Crystal; Symmetry; Theory; Unit cell volume [Å³]; Number of atoms in the cell; Volume per atom [Å³]
Cs5La2Th10Ga30; P6/mmm; r²SCAN+rVV10; 1338; 47; 28.46